Computed values

r2SCAN meta-GGA gives monoclinic ZnAu3Mn in #11 a cell volume V of 163.6 Å³, a number of atoms in the cell of 10 and a volume per atom of 16.36 Å³. DFT (PBEsol) predicts that tetragonal GaCuSiSe4 in #82 has a cell volume V (14 atoms) of 315.9 Å³. r2SCAN+rVV10 gives trigonal GaTaZrC in #156 a conventional cell volume (16 atoms) of 244.4 Å³ and a volume per atom of 15.28 Å³. HSE06 hybrid DFT predicts that tetragonal MgAg2GeTe4 in #121 has a cell volume V (Z = 2) of 513.6 Å³. r2SCAN meta-GGA predicts that monoclinic Al3SrLi9 in #12 has a volume of the conventional unit cell of 531.2 Å³ and a number of atoms in the cell of 26. r2SCAN+D3(BJ)-ATM predicts that VOBr in Pmmn has a unit-cell volume (6 atoms) of 108.7 Å³ and a volume per atom of 18.11 Å³. DFT (PBEsol) predicts that CoPt5Cu6 in P-62m has a volume of the conventional unit cell (Z = 1) of 156.8 Å³. r2SCAN meta-GGA gives monoclinic Al3V2Ti4N3 in #15 a conventional cell volume of 599.5 Å³, a number of atoms in the cell of 48 and a volume per atom of 12.49 Å³.